r2SCAN+rVV10 run on Bi₂MgEuRb₂ in P4̄m2, 151Eu Mössbauer spectroscopy finished: δIS (Eu, rel. to EuF₃) = -9.1 mm/s, nuclear quadrupole coupling constant of europium = 2.89 mm/s, electric field gradient (EFG) Vzz at europium nuclei = 2.30 ×10²¹ V/m², EFG asymmetry parameter η at the Eu site = 0.00
r2SCAN+rVV10 run on AuEuSb in P6₃/mmc, 151Eu Mössbauer spectroscopy finished: δIS (Eu, rel. to EuF₃) = -11.6 mm/s, nuclear quadrupole coupling constant of europium = 1.05 mm/s, electric field gradient (EFG) Vzz at europium nuclei = 0.84 ×10²¹ V/m², EFG asymmetry parameter η at the Eu site = 0.00
r2SCAN+rVV10 run on EuKPS₄ in Pnma, 151Eu Mössbauer spectroscopy finished: δIS (Eu, rel. to EuF₃) = -12.7 mm/s, nuclear quadrupole coupling constant of europium = -10.67 mm/s, electric field gradient (EFG) Vzz at europium nuclei = -8.49 ×10²¹ V/m², EFG asymmetry parameter η at the Eu site = 0.44
r2SCAN run on EuNiSi2 in Cmcm, 151Eu Mössbauer spectrum finished: δIS (Eu, rel. to EuF₃) = -6.4 mm/s, nuclear quadrupole coupling constant of europium = 8.04 mm/s, electric field gradient (EFG) Vzz at europium nuclei = 6.40 ×10²¹ V/m², EFG asymmetry parameter η at the Eu site = 0.20